DFT results

According to PBE, orthorhombic OsSb2 (Pnnm) has a cell volume V (Z = 2) of 132.6 Å³ and a volume per atom of 22.09 Å³.
At the PBEsol level, CdGeO3 (C2/c) shows a cell volume V of 520.2 Å³, a number of formula units Z of 8 and a volume per atom of 13.01 Å³.